formula	space group	case	method	remark	result
AgSbTeSe	P3m1, No. 156	-	HSE06	-	calculated least direct gap 1.20 eV
Pm-3m Pd3Sn(110) on I41/amd TiO2(112)	-	-	r²SCAN+rVV10	this method failed a lab check: work of separation	work of separation 0.93 J/m²
Ga2Al2Sb2O9	Pbam, No. 55	temperature: 600 K	r2SCAN	-	median speed (heat carriers) 3.1 km/s
ytterbium silver selenide YbAg2Se2	P-3m1, No. 164	-	r2SCAN	-	interband ε2 (0.5 eV) 17; interband ε2 (0.75 eV) 4.4; interband ε2 (1 eV) 2.9; interband ε2 (1.25 eV) 2.7; interband ε2 (1.5 eV) 3.5; interband ε2 (2 eV) 1.9